{"formula": "ordered In0.625Ga0.375N(111) slab", "sg": "P-4", "xc": "DFT-r2SCAN", "remark": "may be polar", "surface energy [J/m2]": 2.08}
{"formula": "BrF47Mo8(211) slab", "sg": "I4mm", "xc": "r²SCAN+rVV10", "surface energy [J/m2]": 0.02}
{"formula": "CsP7", "sg": "Pbcm", "case": "(110) surface, ending in P over 3 P (out of 7 P), half a plane of P, 2 P, 2 P, half a plane of P, 4 P (out of 7 P) and 2 Cs", "xc": "r²SCAN+rVV10", "surface energy [J/m2]": 0.31}
{"formula": "Ba4P2S(001) slab", "sg": "I-42d", "xc": "r²SCAN+rVV10", "surface energy [J/m2]": 0.74}
{"formula": "Ga3NbNi12(112) slab", "sg": "P4/mmm", "xc": "DFT-r2SCAN", "surface energy [J/m2]": 2.30}
{"formula": "AuZn5(10-10) slab", "sg": "P-62m", "case": "4.1 Å film", "xc": "DFT-r2SCAN", "surface energy [J/m2]": 1.04}
{"formula": "Mo6NbTaTi(010) slab", "sg": "Fmm2", "case": "13.3 Å film", "xc": "DFT-PBEsol", "surface energy [J/m2]": 3.04}
{"formula": "GeHfZr2(111) slab", "sg": "P4_2/n", "xc": "DFT-r2SCAN", "surface energy [J/m2]": 1.91}
{"formula": "O32Pd24Sr7Zr(100) slab", "sg": "Im-3", "xc": "DFT-r2SCAN", "surface energy [J/m2]": 1.80}
{"formula": "C1b MnNiSb(111) slab", "xc": "DFT-r2SCAN", "surface energy [J/m2]": 1.38}
{"formula": "pyrochlore O7Y2Zr2(211) slab", "xc": "DFT-r2SCAN", "surface energy [J/m2]": 1.66}
{"formula": "FeLiRhSi3(0001) slab", "sg": "P-3m1", "xc": "DFT-r2SCAN", "surface energy [J/m2]": 0.42}
{"formula": "SbSn5Te4(112) slab", "sg": "I4/mmm", "xc": "DFT-r2SCAN", "surface energy [J/m2]": 0.23}
{"formula": "Rh2Ta(100) slab", "sg": "Cmmm", "case": "5.8 Å film", "xc": "DFT-PBEsol", "surface energy [J/m2]": 2.99}
{"formula": "Co3Pd(111) slab", "sg": "Pm-3m", "case": "8.3 Å film", "xc": "DFT-r2SCAN", "surface energy [J/m2]": 1.89}
{"formula": "InCrO3", "sg": "Pnma", "case": "(100) surface, 10.7 Å film", "xc": "DFT-HSE06", "remark": "not the ground state", "surface energy [J/m2]": 1.58}